Computed values

Q: What does HSE06 with spin–orbit coupling give for electron carriers in Rb3PtH5 [No. 127]?
A: The Seebeck coefficient at 900 K (doping 1e+18 per cm³) is -734 μV/K, the Seebeck coefficient at 900 K (doping 1e+19 per cm³) is -536 μV/K, the Seebeck coefficient at 900 K (doping 1e+20 per cm³) is -338 μV/K and the Seebeck coefficient at 900 K (doping 1e+21 per cm³) is -141 μV/K.

Task: estimate the r²SCAN+rVV10 result for ditungsten carbide (010) deposited on ruthenium aluminide (110).
Answer: work of separation 4.84 J/m², shortest distance across 2.05 Å and contact potential -0.16 eV

Task: estimate the r2SCAN result for HfTiSi4 [Amm2].
Answer: absorption of a small sphere in water (400 to 700 nm) 9.4 μm²/μm³ and absorption of a small sphere in water (700 to 1350 nm) 4.1 μm²/μm³

Task: estimate the r2SCAN result for the (10-11) surface of LiGa6Si [R-3m].
Answer: surface energy 0.98 J/m²

Q: What does PBEsol+DMFT give for layered perovskite Rb2MnF4?
A: The largest lasting moment of a d shell in the paramagnet is 4.910 μB and the largest instantaneous moment of a d shell is 4.919 μB.

Task: estimate the r²SCAN+rVV10 result for KYCuSe3 [No. 11].
Answer: field gradient Vzz (K) -0.82 ×10²¹ V/m², field gradient's asymmetry (K) 0.63, quadrupole coupling size (K) 1.19 MHz, highest NQR line (K) 0.634 MHz, field gradient Vzz (Y) 2.64 ×10²¹ V/m² and field gradient's asymmetry (Y) 0.02

Q: What does MS0 give for Hf2CN [No. 59] (remark: doubtful: it includes the strain energy of another functional's geometry)?
A: The formation energy is -1.44 eV per atom.

Task: estimate the r2SCAN result for the (101) surface of Zn2SiTe4 [I-4] (remark: may be polar).
Answer: surface energy 0.44 J/m²

Task: estimate the r²SCAN+U result for Na2Ni2TeO6 [No. 12].
Answer: distance to the next valence band of its spin 0.00 eV

Task: estimate the HSE06 result for K2Pd(NO3)4 [No. 14].
Answer: theoretical least direct gap 4.06 eV and theoretical band gap with spin-orbit coupling 4.04 eV

Q: What does r²SCAN+U give for AgMnO2 [C2/m]?
A: The field gradient Vzz (O) is 4.08 ×10²¹ V/m², the field gradient's asymmetry (O) is 0.97, the quadrupole coupling size (O) is 2.53 MHz and the highest NQR line (O) is 0.672 MHz.

Q: What does r2SCAN give for CuRhS2 [No. 11]?
A: The bulk modulus is 105 GPa.

Task: estimate the r2SCAN result for Ag2SnF6 [No. 136] (remark: has imaginary modes).
Answer: most imaginary phonon frequency -32 cm-1, highest phonon frequency 575 cm-1 and highest longitudinal phonon frequency at gamma 575 cm-1

Task: estimate the r²SCAN+rVV10 result for nickel (111)/SnO2-terminated barium stannate (001) (cubic perovskite type).
Answer: spacing 2.04 Å

Task: estimate the r²SCAN+rVV10 result for Ba3GeO (010) deposited on zinc oxide (11-20).
Answer: work of separation 1.27 J/m² and shortest distance across 1.93 Å

Q: What does r²SCAN with spin–orbit coupling give for ZrOsSi [No. 62] (remark: The undoped crystal's own electrons and holes change the coefficient by 10 μV/K or more up to 10²⁰ per cm³ at 300 K, up to 10²¹ at 600 K and up to 10²¹ at 900 K, and the second set's often at heavier doping and lower temperature too. Those values, of which some even have their sign reversed, hang on the overlap, and on giving electrons and holes the same relaxation time. HSE06 gives these bands a gap of 0.02 eV)?
A: The undoped conductivity over relaxation time (300 K) is 17 ×10¹⁸ per Ω m s, the undoped conductivity over relaxation time (600 K) is 25 ×10¹⁸ per Ω m s and the undoped conductivity over relaxation time (900 K) is 36 ×10¹⁸ per Ω m s.

Task: estimate the r2SCAN result for Li4Pa3ZrSe8 [No. 166].
Answer: states at Fermi level with spin-orbit coupling 0.50 per eV per atom

Q: What does r²SCAN with spin–orbit coupling give for Hf5CoSn3 [No. 193]?
A: The orbital moments (spins along c, Co) is 0.094 μB and the orbital moments (spins along a, Co) is 0.076 μB.

Task: estimate the r²SCAN+rVV10 result for YPSe3S [No. 2].
Answer: mean on site force constant (Y) 117 N/m, mean on site force constant (P) 311 N/m, mean on site force constant (Se) 127 N/m and mean on site force constant (S) 141 N/m

Q: What does r²SCAN with HSE06 band edges give for a phosphorus vacancy defect in LaSi2P6 [No. 36] (site 4a at 0 0.08 0.72, in the growth that favours it most)?
A: The formation energy with Fermi level at valence band top (charge +1) is 1.31 eV, the formation energy with Fermi level at valence band top (charge 0) is 2.29 eV, the formation energy with Fermi level at valence band top (charge -1) is 2.69 eV, the formation energy with Fermi level at valence band top (charge -2) is 3.39 eV and the formation energy with Fermi level at valence band top (charge -3) is 4.53 eV.

Task: estimate the r²SCAN+rVV10 result for P2Se [No. 8].
Answer: mean Bader basin volume (P) 21.0 Å³ and mean Bader basin volume (Se) 32.7 Å³

Task: estimate the r2SCAN result for the (001) surface of SrMg3Ga [P21/m] (ending in Mg over Sr).
Answer: tensile surface stress averaged over directions 0.5 N/m

Q: What does HSE06 with spin–orbit coupling give for electron carriers in CaO2 [No. 15]?
A: The highest power factor over relaxation time (300 K) is 91 ×10¹⁰ W/(m K² s), the highest power factor over relaxation time (600 K) is 150 ×10¹⁰ W/(m K² s) and the highest power factor over relaxation time (900 K) is 180 ×10¹⁰ W/(m K² s).

Task: estimate the r2SCAN result for TaMn8Ru3 [P3m1].
Answer: volume 13.2 Å³ per atom

Task: estimate the r²SCAN+rVV10 result for CaAgP (10-10) deposited on bismuth selenide (0001).
Answer: work of separation 0.75 J/m², shortest distance across 3.10 Å and interface dipole -1.15 eV

Q: What does r2SCAN give for SrMo2O4(AsO4)2 [No. 14] (at 600 K)?
A: The lattice thermal conductivity (a) is 1.6 W/(m K), the lattice thermal conductivity (b) is 0.79 W/(m K) and the lattice thermal conductivity (c) is 1.0 W/(m K).

Q: What does RPBE give for the (0001) surface plane of D019 Co3Pt?
A: The adsorption energy of H by RPBE is -0.40 eV, the adsorption energy of S by RPBE is -1.539 eV and the adsorption energy of H less that of S by RPBE is 1.14 eV.

Task: estimate the r²SCAN+rVV10 result for Na4HgI4 [No. 87].
Answer: field gradient Vzz (Na) 0.51 ×10²¹ V/m², field gradient's asymmetry (Na) 0.15, quadrupole coupling size (Na) 1.29 MHz, highest NQR line (Na) 0.648 MHz, field gradient Vzz (I) -2.65 ×10²¹ V/m² and field gradient's asymmetry (I) 0.12

Task: estimate the r2SCAN result for In3GaAl2As5P [No. 8].
Answer: onset of strong absorption (10 per μm) 2.255 eV, reflectance at 589 nm 34.20 %, refractive index at 589 nm 3.787, extinction coefficient at 589 nm 0.327, refractive index at 193 nm 1.340 and extinction coefficient at 193 nm 2.688

Q: What does HSE06 with spin–orbit coupling give for electrons in pyrite-type SnO2 [Pa-3]?
A: The Seebeck coefficient at 600 K (doping 1e+18 per cm³) is -373 μV/K, the Seebeck coefficient at 600 K (doping 1e+19 per cm³) is -186 μV/K and the Seebeck coefficient at 600 K (doping 1e+20 per cm³) is -57 μV/K.

Q: What does r2SCAN give for the 119Sn Mössbauer spectrum of MgBeSn2P4 [I-4]?
A: The mean isomer shift against CaSnO3 or SnO2 is 1.61 mm/s.

Task: estimate the r²SCAN+rVV10 result for C32H20CrF10O4P2 [P-1].
Answer: formation energy -0.43 eV per atom